DFT results

| Compound | Functional | Remark | Electron barrier [eV] | Hole barrier [eV] |
|---|---|---|---|---|
| ML WS2/Ag (110) interface | r2SCAN+rVV10 with HSE06 band edges | this method failed a lab check: a barrier's change between two contacts, against spectra | 0.401 | 1.665 |